Calculated properties

## FePd2 (space group Pnma)
DFT-PBEsol results
unit cell volume: 165.2 Å³
number of formula units Z: 4
volume per atom: 13.77 Å³

## C3Y2Zr (space group C2/m)
DFT-PBEsol results
unit cell volume (12 atoms): 176.5 Å³
volume per atom: 14.71 Å³

## eitelite C2MgNa2O6
PET-MAD-S 1.6 (machine-learned potential) results
unit cell volume (hexagonal axes, Z = 3): 341.5 Å³

## AlGaLiSc (space group Pmmm)
DFT (r2SCAN) results
unit cell volume (Z = 1): 68.73 Å³